Within HSE12, PtTaSi (P63mc, No. 186) is found to have a volume of the unit cell (Z = 2) of 91.64 Å³. Within r2SCAN meta-GGA, In2Sc2YN5 (Cmcm, No. 63) is found to have a cell volume of 506.1 Å³, a number of formula units Z of 4 and a volume per atom of 12.65 Å³. LiCuS2 (Pnnm) was studied in MACE-MPA-0 (machine-learned potential), where its unit cell volume (8 atoms) equals 136.3 Å³. Within DFT (PBEsol), Cr4TbLu (F-43m, No. 216) is found to have a unit-cell volume of 367.7 Å³, a number of formula units Z of 4 and a volume per atom of 15.32 Å³. Within r2SCAN meta-GGA, WSn2 (Fddd) is found to have a cell volume of 1002 Å³, a number of formula units Z of 16 and a volume per atom of 20.88 Å³. Within HSE06 hybrid DFT, NiPdP (P-62m, No. 189) is found to have a unit cell volume of 110.2 Å³ and a number of formula units Z of 3. Within GFN1-xTB (tight binding), wurtzite boron phosphide (P63mc, No. 186) is found to have a volume of the unit cell (Z = 2) of 47.93 Å³. Within r2SCAN meta-GGA, Ga8Cu (I4/mmm, No. 139) is found to have a unit cell volume (18 atoms) of 300.4 Å³. Within PET-MAD-S 1.6 (machine-learned potential), NbTa3N4 (Imm2, No. 44) is found to have a cell volume V of 172.4 Å³ and a number of formula units Z of 2. Within r2SCAN meta-GGA, Co5Ni2Si2Ge2 (P3m1) is found to have a unit-cell volume (Z = 1) of 128.4 Å³. Within HSE06 hybrid DFT, Ga2CrB3O9 (C2/c, No. 15) is found to have a conventional cell volume (60 atoms) of 515.4 Å³. Within r2SCAN meta-GGA, Ta2HfW2C5 (C2/m) is found to have a conventional cell volume (20 atoms) of 221.6 Å³. AlCuMg2S4 (I-42m, No. 121) was studied in PBE0, where its volume of the conventional unit cell equals 330.1 Å³, its number of atoms in the cell equals 16 and its volume per atom equals 20.63 Å³. aluminum nitride (P63/mmc, No. 194) was studied in PET-OMat-S+D3(BJ) (machine-learned potential), where its unit cell volume equals 33.54 Å³, its number of atoms in the cell equals 4 and its volume per atom equals 8.385 Å³. Within DFT-LDA, GeSc2Te4 (R-3m) is found to have a unit cell volume (hexagonal axes, 21 atoms) of 577.8 Å³. Within SevenNet-l3i5 (machine-learned potential), Mn3Ge (Pm-3n) is found to have a cell volume (Z = 2) of 96.63 Å³.